ZnIn2SnP4 (I-42m), Al on Sn's site, in the growth that favours it most by r²SCAN with HSE06 band edges => formation energy with the Fermi level at midgap 0.18 eV
CaCuScSe3 (P21/m), electrons by HSE06 with spin–orbit coupling => absolute Seebeck coefficient S(T = 600 K) at doping level N = 1e+18 cm⁻³ -553 μV/K, absolute Seebeck coefficient S(T = 600 K) at doping level N = 1e+19 cm⁻³ -355 μV/K, absolute Seebeck coefficient S(T = 600 K) at doping level N = 1e+20 cm⁻³ -160 μV/K, absolute Seebeck coefficient S(T = 600 K) at doping level N = 1e+21 cm⁻³ -35 μV/K
Y3Ir4Sn4 (Immm) by DFT-r2SCAN => abs. cross section per particle volume (small sphere in water, 400–700 nm) 17 μm²/μm³, abs. cross section per particle volume (small sphere in water, 700–1350 nm) 7.3 μm²/μm³
MgGa2TiO6 (magnesium gallium titanium oxide) (R3, rhombohedral) by DFT-r2SCAN => longitudinal e_max 0.80 C/m2, maximum longitudinal piezoelectric coefficient d33* 5.3 pC/N, largest shear piezoelectric strain coefficient 12.1 pC/N, absolute value of the hydrostatic piezoelectric charge coefficient 0.7 pC/N, maximum longitudinal piezoelectric voltage coefficient 32.9 mV m/N, largest electromechanical coupling k_t² 1.2 %
DyIrSi (dysprosium iridium silicide) (Pnma, orthorhombic) by DFT-r2SCAN => vibrational free energy F_vib at T = 50 K 32 meV atom⁻¹, vibrational free energy F_vib at T = 100 K 28 meV atom⁻¹, vibrational free energy F_vib at T = 200 K 9 meV atom⁻¹, vibrational free energy F_vib at T = 298 K -22 meV atom⁻¹, vibrational free energy F_vib at T = 600 K -156 meV atom⁻¹, vibrational free energy F_vib at T = 1000 K -395 meV atom⁻¹
PuH2Br (R-3m, rhombohedral) by r²SCAN+rVV10 => electron eff. mass (ab plane) 16 m_e
RbTlGa2Te3 (P2/m) by r²SCAN+rVV10 => atomic volume 34.5 Å³/atom
CsBiSnI6 (cesium bismuth tin iodide) (P312, trigonal) by r²SCAN+rVV10 => atomic volume 49.9 Å³/atom